According to DFT (r2SCAN), amorphous Fe66Zr17Ga10Mo7 (remark: a learned potential made the glass; this method failed its lab check) has a vibrational contribution to the thermal conductivity at room temperature of 0.71 W m⁻¹ K⁻¹.